Calculated properties

Formula	Space group	System	Theory	Remark	Result
NbNiSi	I4/mmm, tetragonal	-	PBEsol	without LO-TO splitting	highest optical phonon frequency at Γ 409 1/cm
Rb2GdErS4	P-3m1, trigonal	-	r²SCAN+rVV10 shifted to the HSE06 gap	4f levels left out	photon energy hν at the 1 per micron onset of direct absorption 3.68 eV; calculated onset–gap separation (E_onset − E_gap) 0.43 eV; photon energy hν at the 10 per micron onset of direct absorption 3.90 eV; α_dir(589 nm) 0.00 per μm; photovoltaic efficiency limit of a 0.5 μm film from direct optical transitions 1.1 %
C6H20FeN14O8	P-1, triclinic	-	r²SCAN+rVV10	-	elastic modulus c11 23.8 GPa; elastic modulus c12 9.4 GPa; elastic modulus c13 13.7 GPa; elastic modulus c22 35.2 GPa; elastic modulus c23 24.2 GPa; elastic modulus c33 112 GPa
largely disordered PdZr deposited on a-Al2O3, interfacial oxygen 4.5 nm⁻²	-	-	r²SCAN with HSE06 band edges	a learned potential made the glass; doubtful	EF − Ev at the interface 4.544 eV
Ca3AgZn2	P4/mmm	-	r2SCAN	-	volume per atom 24.6 Å³/atom
HfGeTe4	Cmc2_1, orthorhombic	at 300 K	r²SCAN+rVV10	-	phonon thermal conductivity 3.3 W/m-K; κL (isotopically pure) 3.3 W/m-K; κph with boundary scattering for 100 nm grains 2.0 W/m-K; lattice thermal diffusivity 2.4 mm²/s; constant-volume heat capacity 1.35 MJ/(m³ K); heat-capacity-weighted phonon–phonon linewidth in per cent of frequency 1.2
RhPt2Zn3	P4/mmm, tetragonal	-	r2SCAN	-	plasma frequency ωp 5.26 eV; rms Fermi velocity ⟨v_F²⟩^(1/2) 8.52 ×10⁵ m/s; λ × ρ0 16.7 ×10⁻¹⁶ Ω m²; lowest free-carrier plasma energy 4.95 eV; ωp,max 5.42 eV; resistivity–mean free path product along the best axis 15.0 ×10⁻¹⁶ Ω m²
LaCr2AlO6	R3, rhombohedral	-	WC	not the ground state	net spin moment 0.60 Bohr magnetons per atom
La3SnSb2	Immm, orthorhombic	-	HSE12s	-	density of states within about 0.2 eV of the Fermi energy 0.469 states/eV per atom
Tl3Ce3TiS8	R-3m, rhombohedral	-	r²SCAN+rVV10	-	plasma frequency ωp 0.41 eV; rms Fermi velocity ⟨v_F²⟩^(1/2) 0.72 ×10⁵ m/s; λ × ρ0 330 ×10⁻¹⁶ Ω m²; lowest free-carrier plasma energy 0.29 eV; ωp,max 0.46 eV; resistivity–mean free path product along the best axis 265 ×10⁻¹⁶ Ω m²
Sc2SbBi	P63/mmc	+1.5% biaxial strain in the (0001) plane, other dimensions held	SevenNet-l3i5 (machine-learned potential)	-	wavenumber of the lowest-lying optical phonon at the Brillouin zone centre (negative if imaginary) 44.93 1/cm
Zr6IrSn2	P-62m, hexagonal	-	r2SCAN	-	interband ε2 at 0.5 eV 45; interband ε2 at 0.75 eV 33; interband ε2 at 1 eV 27; interband ε2 at 1.25 eV 26; interband ε2 at 1.5 eV 25; interband ε2 at 2 eV 18
Hf4FeRh3	P4/mmm, tetragonal	-	r2SCAN	-	resistivity–mean free path product along the worst axis 56.5 ×10⁻¹⁶ Ω m²
Hg8SeTe7	P-42m, tetragonal	-	r2SCAN	-	a-axis length 6.527 Å; cell length c 13.04 Å
CaPtZn	Pnma, orthorhombic	-	r2SCAN	-	elastic modulus c44 46.9 GPa; elastic modulus c55 30.7 GPa; elastic modulus c66 29.3 GPa
Mg2TeSe	Cm, monoclinic	-	r²SCAN+rVV10	-	ratio of bulk to shear moduli (K/G) 2.94; longitudinal elastic wave velocity (vl) 4.22 km s⁻¹; transverse wave speed cT 2.04 km s⁻¹; average sound velocity 2.30 km s⁻¹; ΘD 221 K; minimal lattice thermal conductivity (k_min) 0.48 W/m-K